First-principles data

NaLuBeSe$_3$ (space group Cmcm, orthorhombic) / r2SCAN / electron effective mass m$_e$* along the a direction 0.28 m_0 / electron effective mass along [010] 0.92 m_0 / electron effective mass along c 1.0 m_0
Rb2Zn(SeO3)2 (space group R-3m) / r2SCAN / conduction-band effective mass parallel to the ab plane 0.43 m_0 / electron effective mass along c 2.1 m_0
Li$_3$V(HPO$_4$)(PO$_4$)(OH) (space group C2/m, monoclinic) / r²SCAN+U / electron effective mass along [010] 17 m_0
K$_3$(SeO$_4$)F (space group I4/mcm, tetragonal) / r2SCAN / conduction-band effective mass parallel to the ab plane 0.70 m_0 / electron effective mass along c 0.63 m_0
CsYO2 (space group P63/mmc) / r2SCAN / conduction-band effective mass parallel to the ab plane 0.41 m_0 / electron effective mass along c 0.78 m_0
BaSr(CN$_2$)Br$_2$ (space group Cm, monoclinic) / r2SCAN / electron effective mass along [010] 0.38 m_0 / electron effective mass at 23° from [101] 0.45 m_0 / electron effective mass at 7° from [10$\bar{1}$] 0.59 m_0
high-temperature Ba$_3$Y(BO$_3$)$_3$ / r2SCAN / conduction-band effective mass parallel to the ab plane 1.5 m_0 / electron effective mass along c 1.3 m_0
MgTe$_2$F$_{10}$ (space group Ibam, orthorhombic) / r²SCAN+rVV10 / electron effective mass m$_e$* along the a direction 1.3 m_0 / electron effective mass along c 1.5 m_0 / electron effective mass along [010] 2.1 m_0
C$_{12}$H$_8$F$_3$N$_3$O (space group P$\bar{1}$, triclinic) / r²SCAN+rVV10 / electron effective mass at 10° from the normal to the bc plane 7.2 m_0 / m$_e$* (7° from c*) 28 m_0
C$_{11}$H$_{13}$NO$_3$S (space group P$\bar{1}$, triclinic) / r²SCAN+rVV10 / electron effective mass m$_e$* at 6° from a 3.8 m_0 / electron effective mass m* along a direction tilted 7° from the reciprocal axis b* 23 m_0
NiGa$_2$Se$_4$ (space group P$\bar{3}$m1, trigonal) / r²SCAN+rVV10 / conduction-band effective mass parallel to the ab plane 0.15 m_0 / electron effective mass along c 0.25 m_0
AlGeO3 (space group P-31m) / r2SCAN / conduction-band effective mass parallel to the ab plane 0.51 m_0 / electron effective mass along c 0.36 m_0
ScNpTiO$_6$ (space group P4$_2$nm, tetragonal) / r2SCAN / conduction-band effective mass parallel to the ab plane 7.4 m_0 / electron effective mass along c 2.7 m_0
Ra$_2$LaTaO$_6$ (space group C2/m, monoclinic) / r2SCAN / electron effective mass along [010] 0.54 m_0 / electron m* at 3° relative to the c axis 0.55 m_0 / electron effective mass at 3° from the normal to the bc plane 1.9 m_0
MnGa$_2$Te$_3$S (space group P1, triclinic) / r²SCAN+rVV10 / electron effective mass at 12° from [1$\bar{1}$$\bar{1}$] 0.47 m_0 / electron effective mass at 5° from [111] 0.77 m_0 / electron effective mass at 17° from [1$\bar{1}$1] 0.84 m_0
Ruddlesden-Popper Ba2SnO4 (space group I4/mmm) / r2SCAN / conduction-band effective mass parallel to the ab plane 0.40 m_0 / electron effective mass along c 0.43 m_0
Fe2OCl2 (space group Fddd) / r²SCAN+U / electron effective mass along c 1.2 m_0 / electron effective mass along [010] 2.5 m_0 / electron effective mass m$_e$* along the a direction 2.8 m_0
Na$_2$Nb$_2$SeS$_3$ (space group P3m1, trigonal) / r2SCAN / conduction-band effective mass parallel to the ab plane 0.81 m_0 / electron effective mass along c 0.46 m_0
W$_3$MoTe$_8$ (space group P$\bar{6}$m2, hexagonal) / r²SCAN+rVV10 / conduction-band effective mass parallel to the ab plane 0.54 m_0 / electron effective mass along c 1.3 m_0
Rb$_2$K$_2$HgAs$_2$ (space group R$\bar{3}$m, rhombohedral) / r²SCAN+rVV10 / conduction-band effective mass parallel to the ab plane 0.31 m_0 / electron effective mass along c 0.26 m_0
CsGdMnO3 (space group Cmcm) / r²SCAN+U / electron effective mass m$_e$* along the a direction 0.47 m_0 / electron effective mass along [010] 0.56 m_0 / electron effective mass along c 0.56 m_0
RaPt$_2$S$_4$ (space group P2$_1$/m, monoclinic) / r2SCAN / electron effective mass at 3° from the normal to the bc plane 0.51 m_0 / electron m* at 3° relative to the c axis 1.7 m_0 / electron effective mass along [010] 4.2 m_0
CsEuMnO$_3$ (space group Cmcm, orthorhombic) / r²SCAN+U / electron effective mass along c 6.7 m_0 / electron effective mass m$_e$* along the a direction 19 m_0
Cs$_3$SmEr$_2$Se$_6$ (space group C2/m, monoclinic) / r²SCAN+rVV10 / electron effective mass m$_e$* along the a direction 0.43 m_0 / electron effective mass along [010] 0.43 m_0 / electron effective mass perpendicular to the ab plane 0.56 m_0